## CaFeSi4O10 (#130)
r2SCAN+U shifted to the HSE06 gap results
lowest photon energy with direct absorption coefficient α_dir ≥ 1 μm⁻¹: 5.14 eV
calculated absorption threshold measured from the band-gap energy: 0.83 eV
lowest photon energy with direct absorption coefficient α_dir ≥ 10 μm⁻¹: 6.57 eV
direct-transition absorption coefficient α(589 nm): 0.00 per μm
ideal solar cell efficiency for a 0.5 μm thick absorber with direct absorption only: 0.0 %

## Zr6PdGe2 (#189)
DFT (r2SCAN) results
absorption cross section per unit volume of a small sphere in water from 400 to 700 nm: 16 μm²/μm³
absorption cross section per unit volume of a small sphere in water from 700 to 1350 nm: 4.7 μm²/μm³

## Bi2MnSnO6 (R3)
hybrid DFT (HSE06) results
highest Mn on-site moment magnitude within atom-centered spheres: 4.19 μB

## Mg4RhPtSi2 (#187)
PBEsol + spin-orbit coupling results
electrical resistivity along the a axis at 300 K: 5.4 μΩ-cm
electrical resistivity along the c axis at 300 K: 200 μΩ-cm

## amorphous Sc0.7Si0.3O1.65 on Ge
r2SCAN with hybrid band edges results
remark: a learned potential made the glass; this method failed its lab check
electron injection barrier: 3.12 eV
hole injection barrier: 3.101 eV

## ordered Ga0.2Al0.8P (#44)
DFT (r2SCAN) results
thermal expansion contribution to the band gap temperature coefficient at 300 K: 0.01 meV/K
lattice expansion contribution to the zero-point renormalization of the band gap: 9 meV
thermal expansion (TE) correction to the static-lattice bandgap at 300 K: 9 meV

## Fr2KYCl6 (#225)
r2SCAN+rVV10 results
E_above_hull: 0.0 meV/atom
mass density: 3.81 g/cm3
formation energy E_f calculated with spin–orbit coupling (SOC): -2.527 eV per atom

## TiWAs4 (Cm)
DFT (r2SCAN) results
principal EFG component V_zz at the Ti site: -2.45 ×10²¹ V/m²
(V_xx − V_yy)/V_zz at the Ti site: 0.07
size of the Ti NMR quadrupolar coupling C_Q: 14.6 MHz
highest zero-field quadrupole resonance frequency of the Ti nuclei: 3.14 MHz
principal EFG component V_zz at the W site: -17.0 ×10²¹ V/m²
(V_xx − V_yy)/V_zz at the W site: 0.75